Crystal & Space group & Theory & Result \\
\hline
CrVWO6 & P-31c & r2SCAN + spin-orbit coupling & Cr orbital moment for magnetization along the c axis -0.019 μB; V orbital moment for magnetization along the c axis -0.040 μB; W orbital moment for magnetization along the c axis -0.012 μB; Cr orbital moment for magnetization along [1 $\bar{1}$ 0] -0.023 μB; V orbital moment for magnetization along [1 $\bar{1}$ 0] -0.039 μB \\
NaCaMnO$_{4}$ (sodium calcium manganese oxide) & #63 & r2SCAN + spin-orbit coupling & orbital contribution to the Mn magnetic moment with spins oriented along the a axis -0.021 μB; Mn orbital moment for magnetization along the b axis -0.024 μB \\
eta-Mo3Fe3N & Fd-3m & r2SCAN + spin-orbit coupling & orbital contribution to the Mo magnetic moment with spins oriented along the a axis 0.006 μB \\
Co-Ni-Pd-Al compound Co$_{2}$NiPdAl$_{4}$ & #166 & r2SCAN + spin-orbit coupling & Ni orbital moment for magnetization along the c axis 0.013 μB; Pd orbital moment for magnetization along the c axis 0.005 μB; orbital contribution to the Ni magnetic moment with spins oriented along the a axis 0.013 μB; orbital contribution to the Pd magnetic moment with spins oriented along the a axis 0.006 μB \\
Sc$_{12}$Co$_{6}$Te (scandium cobalt telluride) & #204 & r2SCAN + spin-orbit coupling & orbital contribution to the Co magnetic moment with spins oriented along the a axis 0.022 μB \\
V-Co-Ni compound V$_{2}$CoNi$_{6}$ & #69 & r2SCAN + spin-orbit coupling & V orbital moment for magnetization along the b axis -0.008 μB; orbital contribution to the V magnetic moment with spins oriented along the a axis 0.000 μB \\
Y-Co-Rh compound Y$_{4}$CoRh$_{3}$ & #123 & r2SCAN + spin-orbit coupling & Co orbital moment for magnetization along the c axis 0.051 μB; orbital contribution to the Co magnetic moment with spins oriented along the a axis 0.054 μB \\
Ca$_{3}$FeN$_{3}$ (calcium iron nitride) & #63 & r2SCAN + spin-orbit coupling & Fe orbital moment for magnetization along the c axis -0.014 μB \\